hexagonal ZnHgS2 (space group P63mc, #186) | Stillinger-Weber (force field) | volume of the conventional unit cell (8 atoms) 178.5 Å³
cubic AgCsF6 (space group Fm-3m, #225) | r2SCAN | cell volume (32 atoms) 890.6 Å³